First-principles data

Compound & Symmetry & Case & Functional & Remark & Result \\
\hline
ErZnAsO & P4/nmm, #129 & - & r2SCAN & 4f levels left out & gap slope with pressure 8.2 meV/GPa; calculated gap slope with log volume -0.70 eV; calculated least direct gap slope with log volume -0.56 eV; hydrostatic bulk modulus 85.3 GPa \\
In2Ga9Al & P4/mmm, #123 & - & r2SCAN & - & mean Bader charge (In) 0.21 e; mean Bader charge (Ga) -0.14 e; mean Bader charge (Al) 0.82 e \\
La4Ru2Pt & Cc & - & r2SCAN & - & states at the Fermi level per eV per atom of its element (La 5d) 0.56; states at the Fermi level per eV per atom of its element (La 4f) 0.054; states at the Fermi level per eV per atom of its element (Ru 4d) 0.39; states at the Fermi level per eV per atom of its element (Pt 5d) 0.077 \\
YSc6GaN8 & Cmmm, #65 & - & PBEsol & - & shear modulus (Hill average) 137.3 GPa; Young's modulus (Hill average) 336.8 GPa; Poisson's ratio (Hill average) 0.226; longitudinal speed of sound in a polycrystal 8.866 km/s; transverse speed of sound in a polycrystal 5.273 km/s \\
SrAg2Sn2 & C2/m & - & r2SCAN & - & calculated band gap with spin-orbit coupling 0.00 eV \\
CuPtRhS4 & Imma, #74 & - & r2SCAN & - & highest polar longitudinal frequency 380 cm-1 \\
Zn3IrAu2 & P4/mmm & - & HSE06 & - & volume 15 Å³/atom \\
Pd12Au3In & P4/mmm, #123 & - & r2SCAN & - & net moment 0.0 μB/atom \\
gamma-molybdenum monocarbide & P-6m2, #187 & ε_biax = +2% in the (0001) plane, all other strains zero & LDA & - & lowest optical phonon at the zone centre (negative if imaginary) 523.5 cm⁻¹ \\
In8Te2Se3S3 & Cm, #8 & 2D sheet, layer number N = 1 & r2SCAN+D3(BJ)-ATM & - & cleavage energy 0.2 J/m2 \\
HfI4 & C2/c & interstitial H, in the growth that favours it most & r2SCAN+rVV10 with HSE06 band edges & - & formation energy with Fermi level at valence band top (charge +1) 0.37 eV; formation energy with Fermi level at valence band top (charge -1) 3.22 eV \\
AgMnO2 & C2/m, #12 & (100) plane strained biaxially by -2% & PBEsol & not the ground state & lowest optical phonon at the zone centre (negative if imaginary) 76.76 cm⁻¹ \\
CuAuO2 & P63/mmc, #194 & - & r2SCAN & - & net moment 0.4 μB/atom \\
Ca2HfO4(130) surface & Pbam, #55 & - & r2SCAN & - & surface energy 1.3 J/m2 \\
ScNi4Ag & F-43m, #216 & - & PBEsol & doubtful & density 8.449 g/cm³; mean distance to the nearest neighbour 2.513 Å; lattice constant a 6.729 Å; mean distance from the Sc site to its 16 nearest neighbours 2.821 Å \\
LaCoGa6 & P4/mmm & - & HSE06 & - & energy of formation -0.4 eV/atom \\